Computed values

crystal & space group & system & theory & volume per atom [Å^3/atom] \\
\hline
Ba5Nb2O10 & Cmc2_1 & - & r²SCAN & 17.1 \\
ordered Mg0.8Zn0.2O & I4/mmm & pressure: 6 GPa & r²SCAN & 9.1 \\